Formula, Space group, System, Theory, Remark, Result, measured
Ge, -, "Ta migration by the interstitial mechanism, diamond-cubic, charge +1, unpaired electrons: 2", HSE06 hybrid DFT, -, 3D migration barrier 1.13 eV, -
molybdenum mononitride, P6₃/mmc, "Fe_Mo (site 2 of 2), substitution level 1/16", r2SCAN meta-GGA, -, density of states N(E) averaged over approximately E_F ± 0.4 eV 0.371 states/eV per atom; DOS spin polarization near E_F -1.30 %; total magnetic moment per cell 4.004 μB; maximum atom-resolved spin moment 3.398 μB, -
Pd₅In₆, Immm, -, r2SCAN meta-GGA, -, reflectance (λ = 450 nm) 47 %; reflectance (λ = 550 nm) 52 %; reflectance (λ = 633 nm) 55 %; reflectance (λ = 650 nm) 58 %, -
Sr₂Cu₃NiAs₄, P4̄m2, -, rev-vdW-DF2, -, density of states N(E) averaged over approximately E_F ± 0.4 eV 0.422 states/eV per atom, -
copper magnesium tin selenide, P4̄2m, hole transport, r²SCAN + spin-orbit coupling, "The undoped crystal's own electrons and holes change the coefficient by 10 μV/K or more up to 10²⁰ per cm³ at 300 K, up to 10²¹ at 600 K and up to 10²¹ at 900 K, and the second set's often at heavier doping and lower temperature too. Those values, of which some even have their sign reversed, hang on the overlap, and on giving electrons and holes the same relaxation time. r2SCAN can close a real gap. HSE06 gives these bands a gap of 0.40 eV", "S (600 K, doping 1e+18 cm⁻³) -1 μV/K; S (600 K, doping 1e+19 cm⁻³) 5 μV/K; S (600 K, doping 1e+20 cm⁻³) 66 μV/K; S (600 K, doping 1e+21 cm⁻³) 120 μV/K", -
clinopyroxene CaFeGe₂O₆, -, -, r²SCAN+U, has imaginary modes, largest imaginary phonon frequency -190 1/cm; phonon cutoff frequency 886 1/cm; highest long-wavelength LO phonon frequency ω_LO 864 1/cm, -
Ba₅GaBr₅, C2/m, -, r²SCAN+rVV10, -, average Bader charge of Ba 1.30 e; average Bader charge of Ga -2.19 e; average Bader charge of Br -0.87 e, -
GeTeSe, P-3m1, -, rev-vdW-DF2, -, formation enthalpy -0.02 eV atom⁻¹, -
Ra₂ZnF₆, P3̄m1, -, WC, doubtful, hole conductivity effective mass (directional harmonic mean) 3.211 m_e, -
ZrPd₂Ag, Pmmn, -, r2SCAN meta-GGA, -, elastic constant C11 258 GPa; elastic constant C12 97.0 GPa; elastic constant C13 120 GPa; elastic constant C22 256 GPa; elastic constant C23 116 GPa; elastic constant C33 259 GPa, -
SrCaAu2Zn, Imm2, +2% uniaxial strain along [001], PET-MAD-S 1.6 (machine-learned potential), -, lowest zone-centre optic mode frequency (negative when imaginary) 55.60 1/cm, -
Ba₂Pd₆SiSb, R3̄m, -, r2SCAN meta-GGA, -, wavelength of the reflectance dip 670 nm; reflectivity at the dip 44 %, -
C₅H₆OS, P2₁2₁2₁, -, r²SCAN+rVV10, -, m_e* 3.10 m_e, -
RbRu(HF2)F4, P1, -, r2SCAN meta-GGA, -, distance to the convex hull 32 meV/atom; E_coh 3.82 eV atom⁻¹; volumetric mass density 3.64 g/cm3, -
CsLuS₂O₈, P3̄m1, -, EV93, -, ε_∞ (isotropic average) 2.363; directionally averaged long-wavelength refractive index 1.537; refractive index difference n_e − n_o -0.021, -
Cu3In, I4/mmm, on the lattice of Cu3Al, HSE06 hybrid DFT, -, calculated band-gap energy 0.00 eV, -
V₂Re(211) surface, I4/mmm, -, r2SCAN meta-GGA, -, surface formation energy 3.68 J/m², -
Nb₅Zn, Cmmm, -, r2SCAN meta-GGA, -, real part of the dielectric constant at a wavelength of 633 nm -9.5; imaginary part of the relative permittivity at 633 nm 29, -
La₄SbTe₃, I4/mmm, -, r²SCAN+rVV10, -, volume-normalised absorption cross-section of a small spherical particle in water over 400–700 nm 13 μm²/μm³; volume-normalised absorption cross-section of a small spherical particle in water over 700–1350 nm 22 μm²/μm³, -
AlB2-type magnesium diboride, -, -, isotropic Eliashberg theory in PBEsol, -, isotropic Migdal–Eliashberg critical temperature 9.5 K, superconducting temperature = 40.2 K (10B isotope)
kyawthuite (BiSbO4), C2/c, Bi vacancy, r²SCAN with HSE06 band edges, further charges may be stable, triple donor level (3+/2+) above E_v 0.50 eV; triple donor level (3+/2+) below E_c 3.80 eV; double donor level (2+/+) above E_v 0.71 eV; double donor level (2+/+) below E_c 3.58 eV; transition level (+/−) above E_v 1.44 eV; transition level (+/−) below E_c 2.85 eV, -
Cs₃Ag₂ScCl₈, P3̄m1, -, r²SCAN+rVV10, -, DOS effective mass m_d* of the conduction band 24 m_e; N_C (300 K) 3e+21 per cm³; ΔE to next CB 0.00 eV; effective hole mass 9.6 m_e; valence-band density-of-states effective mass 16 m_e; effective density of states at the valence band edge at 300 K 1.5e+21 per cm³, -
BiTe2, C2/m, holes, r²SCAN + spin-orbit coupling, "The undoped crystal's own electrons and holes change the coefficient by 10 μV/K or more up to 10¹⁹ per cm³ at 300 K, up to 10¹⁹ at 600 K and up to 10²⁰ at 900 K, and the second set's often at heavier doping and lower temperature too. Those values hang on the gap, and on giving electrons and holes the same relaxation time. r2SCAN usually makes a gap too narrow. HSE06 gives these bands a gap of 0.15 eV", "S (300 K, doping 1e+18 cm⁻³) 64 μV/K; S (300 K, doping 1e+19 cm⁻³) 171 μV/K; S (300 K, doping 1e+20 cm⁻³) 97 μV/K; S (300 K, doping 1e+21 cm⁻³) 41 μV/K", -
C₁₀H₈O₆Zn, C2/c, -, r²SCAN+rVV10 and r²SCAN, -, Fröhlich coupling constant α for holes 6.23; average ħω_LO 42 meV, -
La₂CuO₂, I4/mmm, lattice parameters set to La₂ZnO₂ values, r2SCAN meta-GGA, -, ρ_0 × λ (∥ c) 1034 10⁻¹⁶ Ω m², -
Na₂ThAs₂, P3̄m1, -, r2SCAN meta-GGA, -, calculated band-gap energy 1.62 eV, -
SrRh4Sb12, Im-3, -, r2SCAN meta-GGA, -, modulus of elasticity in shear 48.3 GPa; Young's modulus 123 GPa; Poisson ratio (ν) 0.28; volumetric mass density 7.84 g/cm3; bulk modulus B 92.3 GPa; universal anisotropy index A^U 0.28, -
Al₄PAs₂Sb, R3m, "ε_[0001] = +1%, uniaxial", r2SCAN meta-GGA, without LO-TO splitting, maximum zone-center phonon frequency (no LO-TO splitting) 427 1/cm, -
InIBr₄, C2/c, -, r²SCAN+rVV10, -, centroid of the occupied Br 4p PDOS (E_VBM = 0) -2.11 eV, -
In₂Ag₁₂AlGa, I4/mmm, -, PET-MAD-S 1.6 (machine-learned potential), -, "G_VRH 17.90 GPa; Young's modulus (Voigt–Reuss–Hill average) 49.87 GPa; highest Γ-point phonon frequency of the simulation cell 199.0 1/cm; energy of mixing ΔE_mix (reference states: InAg₆Al and InAg₆Ga, both in space group P4/mmm) 0.041 meV/atom; Poisson's ratio ν_H in the Hill approximation 0.393; longitudinal wave velocity of the polycrystalline aggregate 3.266 km s⁻¹", -
K₂Se₂O₇(110) surface, C2, -, r2SCAN meta-GGA, -, surface formation energy 0.17 J/m², -
Ba₄Au₂AsP, P2/m, "S_P, substitution level 1/4", AM05, doubtful: it includes the strain energy of another functional's geometry, energy of substitution -2.09 eV, -